Computed values

Calculations on orthorhombic CaRh (Cmcm) with DFT-r2SCAN yield a unit-cell volume (Z = 8) of 328.5 Å³ and a volume per atom of 20.53 Å³.

Calculations on Cd6S4SeTe (P3m1) with DFT-PBEsol yield a unit cell volume (12 atoms) of 318.9 Å³.

Calculations on YMn4Si2 (P42/mnm) with DFT-r2SCAN yield a cell volume of 224.1 Å³ and a number of formula units Z of 2.

With MACE-MPA-0 (machine-learned potential), we obtain for rhombohedral Al$_2$InGaO$_6$ (R3) a unit-cell volume (hexagonal axes, 30 atoms) of 301.5 Å³.

Calculations on rhombohedral Pt$_3$NiSe$_4$ (R3m) with rev-vdW-DF2 yield a volume of the conventional unit cell (hexagonal axes) of 457.1 Å³ and a number of formula units Z of 3.

With DFT-HSE06, we obtain for trigonal MgZn$_2$Se$_2$Te (P3m1) a cell volume V of 157.7 Å³ and a number of atoms in the cell of 6.

With DFT-r2SCAN, we obtain for TaRhCo2 (P4/mmm) a unit cell volume (4 atoms) of 50.75 Å³.

Calculations on rhombohedral HfTi$_3$S$_8$ (R$\bar{3}$m) with rev-vdW-DF2 yield a volume of the unit cell (hexagonal axes, 36 atoms) of 730.6 Å³.